Computed values

Crystal & Space group & Theory & Result \\
\hline
rock-salt GaN & #225 & DFT-PBE & unit cell volume (8 atoms) 77.80 Å³ \\
Mo$_4$ZrHfO$_{16}$ & #5 & DFT-r2SCAN & unit cell volume 569.4 Å³; number of formula units Z 2 \\
HgSe & #160 & DFT-r2SCAN & unit-cell volume (hexagonal axes) 713.2 Å³; number of atoms in the cell 24 \\
Ti$_5$Sc$_3$N$_8$ & #166 & DFT-PBEsol & cell volume (hexagonal axes, Z = 3) 475.4 Å³ \\
Zn$_3$Cu & #194 & PET-OMAD-S (machine-learned potential) & cell volume (Z = 2) 103.1 Å³ \\
Fe$_2$Si & #189 & PET-OMat-S (machine-learned potential) & unit cell volume 104.3 Å³; number of atoms in the cell 9 \\
Ta & Im-3m & PET-MAD-S 1.6 (machine-learned potential) & unit-cell volume (2 atoms) 36.25 Å³ \\
Sn2Ge5Si & Pm & PET-OMAD-S (machine-learned potential) & unit cell volume 402.1 Å³; number of formula units Z 2 \\
MoCs$_2$OF$_5$ & #107 & WC & unit cell volume 359.8 Å³; number of atoms in the cell 18 \\
Ir$_7$Lu$_4$Ge$_6$ & #229 & DFT-r2SCAN & conventional cell volume 566.1 Å³; number of formula units Z 2 \\
VTaGa$_2$Li$_2$S$_8$ & #12 & MACE-MPA-0 (machine-learned potential) & unit cell volume 539.7 Å³; number of formula units Z 2 \\
AuSbTe & C2/c & DFT-HSE06 & volume of the unit cell 678.8 Å³; number of formula units Z 8 \\